First-principles data

We ran r²SCAN on Sc2TiN3 (space group I4/mmm) and found that its shear modulus is 184 GPa, its Young's modulus is 437 GPa, its Poisson ratio is 0.19, its density is 4.67 g/cm³, its hydrostatic bulk modulus is 235 GPa and its universal anisotropy index is 0.00. When ordered AgIn0.5Ga0.5Se2 (space group I-4) is calculated with PET-MAD-S 1.6 (machine-learned potential) (remark: without LO-TO splitting), the top optical phonon is 232 cm-1.